Computed values

With DFT (r2SCAN), we obtain for Ba2CoWO6 (Fm-3m) a calculated minimum direct band gap of 1.45 eV.
Calculations on Ca6Fe7V3O24 (I-43d) with r2SCAN+U yield a calculated minimum direct band gap of 2.63 eV.
With hybrid DFT (HSE06), we obtain for ordered Mg0.5Zn0.5Br2 (P21/c) a calculated minimum direct band gap of 4.78 eV.
With hybrid DFT (HSE06), we obtain for CsSbBr6 (C2/m) a calculated minimum direct band gap of 1.68 eV, a calculated band gap in the presence of spin-orbit coupling of 1.56 eV and a calculated SOC-corrected minimum direct gap of 1.65 eV.
With hybrid DFT (HSE06), we obtain for TlAc2PaS6 (R3) a calculated minimum direct band gap of 2.55 eV, a calculated band gap in the presence of spin-orbit coupling of 2.26 eV and a calculated SOC-corrected minimum direct gap of 2.30 eV.
With hybrid DFT (HSE06), we obtain for K2NiF4-type Ca2SiO4 (I4/mmm) a calculated minimum direct band gap of 6.95 eV.
Calculations on AgClF (C2/c) with hybrid DFT (HSE06) yield a calculated minimum direct band gap of 1.67 eV.
With hybrid DFT (HSE06), we obtain for SiTe2 (I213) a calculated minimum direct band gap of 2.12 eV.
Calculations on Sr2MnNbO6 (C2/c) with hybrid DFT (HSE06) yield a calculated minimum direct band gap of 2.72 eV.
Calculations on RbGaI2 (R-3m) with r2SCAN+rVV10 yield a calculated minimum direct band gap of 3.09 eV and a calculated band gap in the presence of spin-orbit coupling of 2.89 eV.
With hybrid DFT (HSE06), we obtain for C20H34N4O8Pd (P-1) a calculated minimum direct band gap of 4.18 eV and a calculated band gap in the presence of spin-orbit coupling of 4.13 eV.
Calculations on SrAg2TiF8 (P2/m) with DFT (r2SCAN) yield a calculated minimum direct band gap of 2.01 eV.
With hybrid DFT (HSE06), we obtain for MnSn(PO4)2 (P21/m) a calculated minimum direct band gap of 3.03 eV and a calculated band gap in the presence of spin-orbit coupling of 3.03 eV.
With hybrid DFT (HSE06), we obtain for CsNpF5 (C2/c) a calculated minimum direct band gap of 4.11 eV.
With hybrid DFT (HSE06), we obtain for Zn2Sn2As3P (C2) a calculated minimum direct band gap of 0.97 eV.
Calculations on CsNaPdBi2 (Cmcm) with hybrid DFT (HSE06) yield a calculated minimum direct band gap of 0.97 eV, a calculated band gap in the presence of spin-orbit coupling of 0.52 eV and a calculated SOC-corrected minimum direct gap of 0.72 eV.